According to r2SCAN with HSE06 band edges, Li at an interstitial site (Li<sub>i</sub>) in Bi<sub>2</sub>O<sub>3</sub> in P-42<sub>1</sub>c, no. 114 (in the growth that favours it most) has a formation energy (E<sub>F</sub> = E<sub>g</sub>/2) of 0.02 eV. According to r2SCAN with HSE06 band edges, a Cl atom occupying an O lattice site (Cl<sub>O</sub>) in γ-Y<sub>2</sub>Si<sub>2</sub>O<sub>7</sub> (site 4e at 0.29 0.55 0.14, in the growth that favours it most) has a formation energy (E<sub>F</sub> = E<sub>g</sub>/2) of 0.76 eV. At the r2SCAN with HSE06 band edges level, H at an interstitial site (H<sub>i</sub>) in PbFCl-type SrClF (in the growth that favours it most) (remark: further charges may be stable) shows a formation energy (E<sub>F</sub> = E<sub>g</sub>/2) of 2.52 eV. At the r2SCAN with HSE06 band edges level, Ta on Zr's site in ZrP2O7 in Pnnm (in the growth that favours it most) (remark: further charges may be stable; The perfect crystal gains by a distortion that a defect or a carrier set off in another calculation, so it is probably unstable at 0 K, and these numbers are for the undistorted form) shows a formation energy (E<sub>F</sub> = E<sub>g</sub>/2) of -0.16 eV. At the r2SCAN with HSE06 band edges level, a Sn atom occupying an As lattice site (Sn<sub>As</sub>) in IrRhHf<sub>2</sub>As<sub>2</sub> in Pm, no. 6 (site 1b at 0.62 0.5 0.38, in the growth that favours it most) shows a formation energy (E<sub>F</sub> = E<sub>g</sub>/2) of 0.17 eV. At the r2SCAN with HSE06 band edges level, a S-on-In antisite (S<sub>In</sub>) in InPS<sub>4</sub> in I-4, no. 82 (in the growth that favours it most) shows a formation energy (E<sub>F</sub> = E<sub>g</sub>/2) of 1.19 eV. At the r2SCAN with HSE06 band edges level, a N atom occupying an O lattice site (N<sub>O</sub>) in In<sub>2</sub>O<sub>5</sub>P in P-1, no. 2 (site 2i at 0.21 0.18 0.71, in the growth that favours it most) shows a formation energy (E<sub>F</sub> = E<sub>g</sub>/2) of 1.63 eV. According to r2SCAN+rVV10 with HSE06 band edges, interstitial F in BiF5 in I4/m (in equilibrium with the phases into which the crystal would decompose) has a formation energy (E<sub>F</sub> = E<sub>g</sub>/2) of 1.32 eV. According to r2SCAN with HSE06 band edges, interstitial Ca in BaCa(CO3)2 in P321 (in the growth that favours it most) (remark: further charges may be stable) has a formation energy (E<sub>F</sub> = E<sub>g</sub>/2) of 2.42 eV. According to r2SCAN with HSE06 band edges, a H monovacancy (V<sub>H</sub>) in K<sub>3</sub>Ge(OH)S<sub>3</sub>·H<sub>2</sub>O in P-1, no. 2 (site 2i at 0.36 0.08 0.38, in equilibrium with the phases into which the crystal would decompose) has a formation energy (E<sub>F</sub> = E<sub>g</sub>/2) of 0.79 eV. At the r2SCAN with HSE06 band edges level, a B monovacancy (V<sub>B</sub>) in β-B<sub>2</sub>O<sub>3</sub> in Cmc2<sub>1</sub>, no. 36 (in the growth that favours it most) shows a formation energy (E<sub>F</sub> = E<sub>g</sub>/2) of -0.32 eV.